Calculations on Sc2Ni3Si5 (scandium nickel silicide) (Cmc21, #36) with DFT-r2SCAN yield an Im ε_inter at ħω = 0.5 eV of 49, an Im ε_inter at ħω = 0.75 eV of 39, an Im ε_inter at ħω = 1 eV of 29, an Im ε_inter at ħω = 1.25 eV of 24, an Im ε_inter at ħω = 1.5 eV of 24 and an Im ε_inter at ħω = 2 eV of 25. Calculations on Zr3Cu2 (P4/mmm) with DFT-r2SCAN yield an Im ε_inter at ħω = 3 eV of 11 and an Im ε_inter at ħω = 5 eV of 10. Calculations on Nb2NiAu intermetallic (P4/mmm, #123) with DFT-r2SCAN yield an Im ε_inter at ħω = 3 eV of 18 and an Im ε_inter at ħω = 5 eV of 9.8. With DFT-r2SCAN, we obtain for Tb2Ti3Si4 (terbium titanium silicide) (P41212, #92) an Im ε_inter at ħω = 0.5 eV of 67, an Im ε_inter at ħω = 0.75 eV of 42, an Im ε_inter at ħω = 1 eV of 25, an Im ε_inter at ħω = 1.25 eV of 18, an Im ε_inter at ħω = 1.5 eV of 19 and an Im ε_inter at ħω = 2 eV of 17. Calculations on MgVRh2 intermetallic (Fm-3m, #225) with DFT-r2SCAN yield an Im ε_inter at ħω = 3 eV of 20 and an Im ε_inter at ħω = 5 eV of 7.7. With DFT-r2SCAN, we obtain for MgNi3B2 (P6422) an Im ε_inter at ħω = 0.5 eV of 111, an Im ε_inter at ħω = 0.75 eV of 50, an Im ε_inter at ħω = 1 eV of 30, an Im ε_inter at ħω = 1.25 eV of 27, an Im ε_inter at ħω = 1.5 eV of 23 and an Im ε_inter at ħω = 2 eV of 20. Calculations on Fe2NiPd intermetallic (I4/mmm, #139) with DFT-r2SCAN yield an Im ε_inter at ħω = 3 eV of 17 and an Im ε_inter at ħω = 5 eV of 5.9. Calculations on Mo2Pt (C2/m) with DFT-r2SCAN yield an Im ε_inter at ħω = 3 eV of 27 and an Im ε_inter at ħω = 5 eV of 12. Calculations on Sc2MgN (Cmcm) with DFT-r2SCAN yield an Im ε_inter at ħω = 0.5 eV of 36, an Im ε_inter at ħω = 0.75 eV of 34, an Im ε_inter at ħω = 1 eV of 21, an Im ε_inter at ħω = 1.25 eV of 18, an Im ε_inter at ħω = 1.5 eV of 15 and an Im ε_inter at ħω = 2 eV of 13. Calculations on ScNi4Ga2Al intermetallic (R-3m, #166) with DFT-r2SCAN yield an Im ε_inter at ħω = 3 eV of 13 and an Im ε_inter at ħω = 5 eV of 8.9. Calculations on Zr2FeCu intermetallic (Fm-3m, #225) with DFT-r2SCAN yield an Im ε_inter at ħω = 0.5 eV of 57, an Im ε_inter at ħω = 0.75 eV of 34, an Im ε_inter at ħω = 1 eV of 35, an Im ε_inter at ħω = 1.25 eV of 26, an Im ε_inter at ħω = 1.5 eV of 18 and an Im ε_inter at ħω = 2 eV of 16. With DFT-r2SCAN, we obtain for MgCuSi (P4/nmm) an Im ε_inter at ħω = 3 eV of 25 and an Im ε_inter at ħω = 5 eV of 6.4. Calculations on Ca3Sn intermetallic (P63/m, #176) with DFT-r2SCAN yield an Im ε_inter at ħω = 0.5 eV of 14, an Im ε_inter at ħω = 0.75 eV of 13, an Im ε_inter at ħω = 1 eV of 10, an Im ε_inter at ħω = 1.25 eV of 13, an Im ε_inter at ħω = 1.5 eV of 19 and an Im ε_inter at ħω = 2 eV of 19. Calculations on BaSr2SnN (barium strontium tin nitride) (P4/mmm, #123) with r2SCAN+rVV10 yield an Im ε_inter at ħω = 3 eV of 8.9 and an Im ε_inter at ħω = 5 eV of 4.7. Calculations on NiPdRhS4 (nickel palladium rhodium sulfide) (Imma, #74) with DFT-r2SCAN yield an Im ε_inter at ħω = 0.5 eV of 46, an Im ε_inter at ħω = 0.75 eV of 30, an Im ε_inter at ħω = 1 eV of 24, an Im ε_inter at ħω = 1.25 eV of 21, an Im ε_inter at ħω = 1.5 eV of 17 and an Im ε_inter at ħω = 2 eV of 15. Calculations on IrZn3 intermetallic (I4/mmm, #139) with DFT-r2SCAN yield an Im ε_inter at ħω = 0.5 eV of 12, an Im ε_inter at ħω = 0.75 eV of 18, an Im ε_inter at ħω = 1 eV of 29, an Im ε_inter at ħω = 1.25 eV of 22, an Im ε_inter at ħω = 1.5 eV of 18 and an Im ε_inter at ħω = 2 eV of 12.